At the r2SCAN meta-GGA level, Zr$_{4}$RuNi (space group P4/mmm) shows a unit cell volume (6 atoms) of 112.7 Å³.
At the HSE06 hybrid DFT level, In3AlO6 (space group P-6m2) shows a unit cell volume of 121.5 Å³, a number of atoms in the cell of 10 and a volume per atom of 12.15 Å³.
At the PW91 level, SbAs (space group R3m) shows a unit cell volume (hexagonal axes) of 163.1 Å³ and a number of atoms in the cell of 6.
According to r2SCAN meta-GGA, LiPt$_{3}$B (space group P$\bar{6}$2m) has a unit cell volume (Z = 3) of 217.8 Å³.
At the HSE06 hybrid DFT level, Cs$_{2}$Cd$_{2}$SnTe$_{4}$ (space group C2/m) shows a unit cell volume of 702.2 Å³ and a number of atoms in the cell of 18.
At the r2SCAN+rVV10 level, Cd(SH)Br (space group P6$_{3}$mc) shows a unit cell volume of 172.6 Å³ and a number of atoms in the cell of 8.
At the DFT (PBEsol) level, Sc$_{6}$AlIn$_{3}$N$_{10}$ (space group Pm) shows a unit cell volume of 226.8 Å³ and a number of formula units Z of 1.
At the DFT (PBEsol) level, NbIr$_{3}$ (space group P6$_{3}$/mmc) shows a unit cell volume of 116.8 Å³, a number of atoms in the cell of 8 and a volume per atom of 14.60 Å³.
At the DFT (PBE) level, Hf$_{3}$Ir$_{2}$Pt$_{13}$Sn$_{2}$ (space group P4mm) shows a unit cell volume of 328.8 Å³ and a number of atoms in the cell of 20.
At the r2SCAN meta-GGA level, ZrTi3Ni12 (space group P4/mmm) shows a unit cell volume (16 atoms) of 188.0 Å³.
According to DFT (PBEsol), rhombohedral Ag3K2RbSb2 (space group R-3m) has a unit cell volume (hexagonal axes, Z = 3) of 731.7 Å³.
According to r2SCAN meta-GGA, KNa$_{9}$(CN$_{2}$)$_{4}$(N$_{3}$)$_{2}$ (space group P4/mmm) has a unit cell volume of 405.4 Å³ and a number of formula units Z of 1.
At the PET-OMat-S (machine-learned potential) level, Hf$_{2}$NbC$_{3}$ (space group P$\bar{3}$m1) shows a unit cell volume of 72.70 Å³ and a number of atoms in the cell of 6.
According to PET-OMAD-S (machine-learned potential), Ca$_{2}$AuCu$_{4}$As$_{3}$ (space group P$\bar{4}$m2) has a unit cell volume of 172.4 Å³, a number of atoms in the cell of 10 and a volume per atom of 17.24 Å³.
At the HISS+SOC level, TiTa$_{2}$Mn (space group P4/mmm) shows a unit cell volume of 63.43 Å³ and a number of formula units Z of 1.
According to PET-OMat-S (machine-learned potential), Cd$_{3}$Sb$_{2}$ (space group Pn$\bar{3}$m) has a unit cell volume of 322.8 Å³ and a number of atoms in the cell of 10.
According to PET-OMat-S (machine-learned potential), Sc$_{2}$AlGaW$_{2}$O$_{12}$ (space group P$\bar{3}$) has a unit cell volume of 198.8 Å³, a number of atoms in the cell of 18 and a volume per atom of 11.04 Å³.
At the PET-OMat-S (machine-learned potential) level, Zn$_{3}$As$_{2}$ (space group P4$_{2}$/nmc) shows a unit cell volume of 845.9 Å³ and a number of formula units Z of 8.
According to rVV10, CS$_{2}$ (space group Pnma) has a unit cell volume of 300.0 Å³, a number of atoms in the cell of 12 and a volume per atom of 25.00 Å³.
At the BEEF-vdW level, NiAs-type PtPb shows a unit cell volume of 96.12 Å³ and a number of atoms in the cell of 4.
At the DFT (PBE) level, ordered Ta$_{0.25}$Nb$_{0.75}$Sb (space group Pmm2) shows a unit cell volume of 171.4 Å³, a number of atoms in the cell of 8 and a volume per atom of 21.42 Å³.
According to DFT (PBE), SrEuAl$_{8}$ (space group Cmmm) has a unit cell volume of 435.1 Å³, a number of atoms in the cell of 20 and a volume per atom of 21.75 Å³.
At the optB88-vdW level, La$_{2}$CuSi$_{3}$ (space group P$\bar{6}$m2) shows a unit cell volume of 130.5 Å³ and a number of atoms in the cell of 6.
At the LDA+SOC level, LiPtIn$_{2}$ (space group Fm$\bar{3}$m) shows a unit cell volume of 268.0 Å³ and a number of atoms in the cell of 16.